DFT results

| crystal | space group | system | functional | result |
|---|---|---|---|---|
| zinc titanium nitride (ZnTiN2) | I-42d, No. 122 | P_N, 1 in 16 | DFT-HSE06 | computed width of the largest electronic gap close to EF 1.993 eV; computed E_LUMO − E_HOMO 1.993 eV |
| CsNaSe (cesium sodium selenide) | P4/nmm, No. 129 | Se_i×, 24-atom cell | DFT-PBEsol | computed width of the largest electronic gap close to EF 2.031 eV; computed E_LUMO − E_HOMO 2.031 eV |
| K2CaCdSb2 (potassium calcium cadmium antimonide) | P-4m2, No. 115 | - | BLYP | computed width of the largest electronic gap close to EF 0.739 eV; computed E_LUMO − E_HOMO 0.739 eV |
| Ag2Cu2TiS4 | I-42m | P substituting for S, 1 in 16 | DFT-HSE06 | computed width of the largest electronic gap close to EF 1.590 eV; computed E_LUMO − E_HOMO 0.478 eV; total spin magnetic moment of the cell 1 μ_B; largest on-site spin moment 0.202 μ_B |